Computed values

r²SCAN with spin–orbit coupling run on cubic antiperovskite Ca3GeO (#221) finished: SO split-off energy = 0.16 eV, hole-band spin splitting = 0.00 meV, linear spin-splitting coefficient for holes = 0.00 eV Å, energy separation of the spin-split conduction bands = 0.00 meV, spin-splitting strength α in the conduction band = 0.00 eV Å
r²SCAN with spin–orbit coupling run on sodium cadmium gallium telluride (NaCd2GaTe4) (#121) finished: SO split-off energy = 0.84 eV, hole-band spin splitting = 4 meV, linear spin-splitting coefficient for holes = 0.22 eV Å, energy separation of the spin-split conduction bands = 0.00 meV
r²SCAN with spin–orbit coupling run on Zn2SnSiAs4 (#82) finished: SO split-off energy = 0.30 eV, hole-band spin splitting = 0.00 meV, energy separation of the spin-split conduction bands = 0.00 meV
r²SCAN with spin–orbit coupling run on C24H34N4NiS4 (P-1) finished: SO split-off energy = 0.17 eV, hole-band spin splitting = 0.00 meV, linear spin-splitting coefficient for holes = 0.00 eV Å, energy separation of the spin-split conduction bands = 0.00 meV, spin-splitting strength α in the conduction band = 0.00 eV Å